Simulation summary

Al2Ti5Zn (I4/mmm); r²SCAN; product of resistivity and electron mean free path along the least favourable axis: 27.6 ×10⁻¹⁶ Ω m²; current spin polarisation P: 17 %
NiPd4Pt3 (I4/mmm); r²SCAN; volumetric mass density: 15.2 g/cm^3